DFT results

DFT (r2SCAN) predicts that Cu2HfSi2 (space group I4/mmm) has a unit cell volume of 139.9 Å³ and a number of formula units Z of 2.
r2SCAN+rVV10 gives Ir3BSb (space group P2_1/m) a conventional cell volume (Z = 4) of 305.2 Å³.
MACE-MPA-0+D3(BJ) (machine-learned potential) gives AlCu2ScO4 (space group C2/m) a unit cell volume of 182.3 Å³ and a number of atoms in the cell of 16.
DFT (LDA) predicts that AlTa4Si (space group I422) has a volume of the unit cell of 191.4 Å³ and a number of formula units Z of 2.
DFT (r2SCAN) predicts that C15 MgZn2 (space group Fd-3m) has a unit cell volume (Z = 8) of 386.2 Å³.
DFT (r2SCAN) gives P4SeTe5 (space group C2/m) a conventional cell volume of 527.9 Å³, a number of formula units Z of 2 and a volume per atom of 26.39 Å³.
DFT (r2SCAN) predicts that AgCu4Ho (space group F-43m) has a unit cell volume (Z = 4) of 350.9 Å³ and a volume per atom of 14.62 Å³.
SevenNet-0 (machine-learned potential) gives VTaCdO6 (space group Cm) a unit-cell volume of 236.1 Å³ and a number of formula units Z of 2.
DFT (r2SCAN) predicts that SiSO (space group I212121) has a conventional cell volume (Z = 4) of 221.5 Å³.
DFT (r2SCAN) gives Ti2SnP (space group P63/mmc) a cell volume V (8 atoms) of 144.3 Å³.
MACE-MPA-0 (machine-learned potential) predicts that TaTiN2O (space group Fmmm) has a cell volume of 465.0 Å³, a number of atoms in the cell of 40 and a volume per atom of 11.63 Å³.
hybrid DFT (HSE06) predicts that MnCu8 (space group I4/mmm) (remark: not the ground state) has a volume of the unit cell of 224.8 Å³ and a number of formula units Z of 2.
rVV10 gives C10H6As4Te4 (space group Fmmm) a cell volume V of 1828 Å³ and a number of formula units Z of 4.
DFT-PBEsol gives sinoite (Si2N2O) a unit cell volume (20 atoms) of 240.0 Å³ and a volume per atom of 12.00 Å³.
DFT (r2SCAN) predicts that W2ScGe (space group Pmma) has a unit cell volume of 1402 Å³ and a number of formula units Z of 20.
DFT (r2SCAN) gives Bi2LaO4I (space group P4/mmm) a unit-cell volume (Z = 1) of 157.3 Å³ and a volume per atom of 19.66 Å³.
DFT (r2SCAN) predicts that MnZr8Hf2Sb5 (space group I422) has a unit cell volume (Z = 2) of 694.1 Å³.
r2SCAN+rVV10 predicts that LaSr3SbTe2Se (space group R3m) has a unit cell volume (hexagonal axes) of 839.0 Å³ and a number of formula units Z of 3.
r2SCAN+D3(BJ) gives MoNbSe4 (space group Pmma) a cell volume V of 254.7 Å³, a number of formula units Z of 2 and a volume per atom of 21.22 Å³.
SevenNet-0 (machine-learned potential) predicts that NbLiO3 (space group C2/m) has a volume of the unit cell (Z = 4) of 252.0 Å³.
DFT (r2SCAN) predicts that GaPt6La2 (space group C2/m) has a conventional cell volume of 344.7 Å³ and a number of formula units Z of 2.
DFT (r2SCAN) predicts that La3Si2 (space group P4/mbm) has a cell volume (10 atoms) of 282.8 Å³.
DFT (r2SCAN) gives Pd2Nd2Ca (space group P4/mbm) a volume of the conventional unit cell of 259.6 Å³ and a number of formula units Z of 2.
DFT-PBEsol gives GaCuO2 (space group P3m1) a unit cell volume (Z = 1) of 47.53 Å³ and a volume per atom of 11.88 Å³.